r2SCAN for the defects, against the other code's G0W0 band edges predicts that rhombohedral AgSeCN [R3m] has a depth of the n-type pinning level below the G₀W₀ quasiparticle CBM of 2.39 eV.